Simulation summary

We ran PBEsol+DMFT at 600 K with a fixed double counting on intermetallic Ni2Pd3 (P4132) (double counting: fixed, bands: pbesol, kelvin: 600) and found that its proportion of states on the magnetic ions at the poorer edge of the DMFT band gap, defined as 0 if the gap is absent or set by a broad band is 0.00 % and its electronic heat capacity coefficient by DMFT is 94.0 mJ/(mol K²). When intermetallic Sc3CoRh2Pt6 (C2/m) (-2.4% biaxial strain in the (001) plane) is calculated with PBEsol+DMFT, the Sommerfeld coefficient is 56.18 mJ/(mol K²).